DFT results

FeSb₃ skutterudite was studied in DFT (r2SCAN), where its DOS at the Fermi level equals 0.16 per eV per atom.
Ta₂CrB₆ (#191) was studied in DFT (r2SCAN), where its DOS at the Fermi level equals 0.20 per eV per atom.
Mg₃NiPd₂Ga₃ (#189) was studied in DFT (r2SCAN), where its DOS at the Fermi level equals 0.33 per eV per atom.
Within r2SCAN+U, Ce₆TaO₁₂ (#148) is found to have a DOS at the Fermi level of 0.94 per eV per atom.
Within DFT (r2SCAN), Ba₂Au₃Zn₄In (#115) is found to have a DOS at the Fermi level of 0.51 per eV per atom.
Within DFT (r2SCAN), BiMgTiO₅ (#14) is found to have a DOS at the Fermi level of 0.17 per eV per atom.
ScMg2Pt3 (P4/mmm) was studied in DFT (r2SCAN), where its DOS at the Fermi level equals 0.29 per eV per atom.
SmIr2Si2 (I4/mmm) was studied in DFT (r2SCAN), where its DOS at the Fermi level equals 0.38 per eV per atom.
Within DFT (r2SCAN), Zr₆IrIn (#148) is found to have a DOS at the Fermi level of 1.02 per eV per atom.
Y₃Zn₃Al₈ (#71) was studied in DFT (r2SCAN), where its DOS at the Fermi level equals 0.31 per eV per atom.
Within DFT (r2SCAN), Zr₂MnAl₃ (#194) is found to have a DOS at the Fermi level of 0.47 per eV per atom.
InTe2 (Cmcm) was studied in r2SCAN+rVV10, where its DOS at the Fermi level equals 0.25 per eV per atom.
Within DFT (r2SCAN), ZrCo₂Cu (#123) is found to have a DOS at the Fermi level of 0.42 per eV per atom.
CaPdAu₂Ga₄ (#166) was studied in DFT (r2SCAN), where its DOS at the Fermi level equals 0.38 per eV per atom.
Zr₃AsN (#63) was studied in DFT (r2SCAN), where its DOS at the Fermi level equals 0.31 per eV per atom.
Within DFT (r2SCAN), La₂Mg₄CoCu (#38) is found to have a DOS at the Fermi level of 0.52 per eV per atom.
Within DFT (r2SCAN), Ba2Pt4AuIn3 (P-4m2) is found to have a DOS at the Fermi level of 0.45 per eV per atom.
Within DFT (r2SCAN), CoPtZn₂ (#123) is found to have a DOS at the Fermi level of 0.29 per eV per atom.
Y₈Sn₃SbTe₄ (#166) was studied in r2SCAN+rVV10, where its DOS at the Fermi level equals 0.19 per eV per atom.
Within DFT (r2SCAN), Sr₃Pd₃Cu₂ (#63) is found to have a DOS at the Fermi level of 0.42 per eV per atom.
Ba₄NiZn₃ (#25) was studied in DFT (r2SCAN), where its DOS at the Fermi level equals 0.81 per eV per atom.
Within r2SCAN+rVV10, Sc₆Bi₅Sb (#12) is found to have a DOS at the Fermi level of 0.15 per eV per atom.
SrRh₆SiSb₃ (#187) was studied in DFT (r2SCAN), where its DOS at the Fermi level equals 0.36 per eV per atom.
KPu2Br8 (P-1) was studied in r2SCAN+U, where its DOS at the Fermi level equals 0.51 per eV per atom.